DFT results

crystal & symmetry & theory & unit-cell volume (4 atoms) [Å³] \\
\hline
wurtzite CdS & P6$_3$mc, no. 186 & MACE-MPA-0 (machine-learned potential) & 105.3 \\